Task: estimate the r2SCAN+rVV10 result for Al$_{5}$AgTe$_{8}$ (P$\bar{4}$2m).
Answer: rms displacement at 298 K (Ag, c) 0.159 Å, rms displacement at 298 K (Ag, perpendicular to c) 0.164 Å, rms displacement at 298 K (Al, c) 0.119 Å, rms displacement at 298 K (Al, perpendicular to c) 0.113 Å, rms displacement at 298 K (Te, c) 0.114 Å and rms displacement at 298 K (Te, perpendicular to c) 0.116 Å

Q: What does r2SCAN+U give for cryolite-type trisodium hexafluoroferrate?
A: The rms displacement at 298 K (F, a) is 0.132 Å, the rms displacement at 298 K (F, b) is 0.127 Å and the rms displacement at 298 K (F, c) is 0.140 Å.

Task: estimate the r²SCAN result for La6Al2GeS14 (P3).
Answer: rms displacement at 298 K (S, c) 0.100 Å and rms displacement at 298 K (S, perpendicular to c) 0.094 Å

Task: estimate the r2SCAN+rVV10 result for Ba2Ca2P2O (I4/mmm).
Answer: rms displacement at 298 K (Ba, c) 0.093 Å, rms displacement at 298 K (Ba, perpendicular to c) 0.104 Å, rms displacement at 298 K (Ca, c) 0.107 Å, rms displacement at 298 K (Ca, perpendicular to c) 0.091 Å, rms displacement at 298 K (P, c) 0.093 Å and rms displacement at 298 K (P, perpendicular to c) 0.094 Å

Task: estimate the r2SCAN+rVV10 result for ZrTe4 (P4/mcc).
Answer: rms displacement at 298 K (Zr, c) 0.097 Å, rms displacement at 298 K (Zr, perpendicular to c) 0.088 Å, rms displacement at 298 K (Te, c) 0.104 Å and rms displacement at 298 K (Te, perpendicular to c) 0.096 Å

Q: What does r²SCAN give for lithium metagermanate (Li$_{2}$GeO$_{3}$) (Cmc2$_{1}$)?
A: The rms displacement at 298 K (Li, a) is 0.107 Å, the rms displacement at 298 K (Li, b) is 0.105 Å, the rms displacement at 298 K (Li, c) is 0.112 Å, the rms displacement at 298 K (Ge, a) is 0.075 Å, the rms displacement at 298 K (Ge, b) is 0.070 Å and the rms displacement at 298 K (Ge, c) is 0.068 Å.

Task: estimate the r2SCAN+U result for FeZnMg$_{14}$O$_{16}$ (Pmmm).
Answer: rms displacement at 298 K (Fe, a) 0.064 Å, rms displacement at 298 K (Fe, b) 0.059 Å, rms displacement at 298 K (Fe, c) 0.060 Å, rms displacement at 298 K (O, a) 0.064 Å, rms displacement at 298 K (O, b) 0.065 Å and rms displacement at 298 K (O, c) 0.064 Å

Task: estimate the r²SCAN result for ZrLi$_{2}$TeO$_{6}$ (R3).
Answer: rms displacement at 298 K (Li, c) 0.154 Å, rms displacement at 298 K (Li, perpendicular to c) 0.103 Å, rms displacement at 298 K (Zr, c) 0.058 Å, rms displacement at 298 K (Zr, perpendicular to c) 0.059 Å, rms displacement at 298 K (Te, c) 0.049 Å and rms displacement at 298 K (Te, perpendicular to c) 0.050 Å

Q: What does r²SCAN give for tetrapalladium sulfide (Pd$_{4}$S) (P$\bar{4}$2$_{1}$c)?
A: The rms displacement at 298 K (Pd, c) is 0.092 Å, the rms displacement at 298 K (Pd, perpendicular to c) is 0.089 Å, the rms displacement at 298 K (S, c) is 0.094 Å and the rms displacement at 298 K (S, perpendicular to c) is 0.084 Å.

Task: estimate the r²SCAN result for Ag2Sc2HfS6 (P-31m).
Answer: rms displacement at 298 K (Ag, c) 0.113 Å, rms displacement at 298 K (Ag, perpendicular to c) 0.222 Å, rms displacement at 298 K (Sc, c) 0.100 Å, rms displacement at 298 K (Sc, perpendicular to c) 0.088 Å, rms displacement at 298 K (Hf, c) 0.109 Å and rms displacement at 298 K (Hf, perpendicular to c) 0.085 Å

Task: estimate the r²SCAN result for SrCa2F6 (I4/mmm).
Answer: rms displacement at 298 K (Sr, c) 0.078 Å, rms displacement at 298 K (Sr, perpendicular to c) 0.079 Å, rms displacement at 298 K (Ca, c) 0.082 Å, rms displacement at 298 K (Ca, perpendicular to c) 0.082 Å, rms displacement at 298 K (F, c) 0.097 Å and rms displacement at 298 K (F, perpendicular to c) 0.098 Å

Task: estimate the r²SCAN result for sodium tetrahydridoborate (NaBH$_{4}$) (Pnma).
Answer: rms displacement at 298 K (Na, a) 0.165 Å, rms displacement at 298 K (Na, b) 0.167 Å, rms displacement at 298 K (Na, c) 0.172 Å, rms displacement at 298 K (B, a) 0.144 Å, rms displacement at 298 K (B, b) 0.144 Å and rms displacement at 298 K (B, c) 0.146 Å